DFT results

compound	symmetry	functional	result
orthorhombic InScSe3	Cmc2_1, no. 36	HSE06+SOC	S_undoped(900 K) with DOS scattering -78 μV/K
tetragonal Ti2Zr2LaSrBa2N8	P4mm, no. 99	r2SCAN+rVV10	total magnetic moment per atom 0.0 μB per atom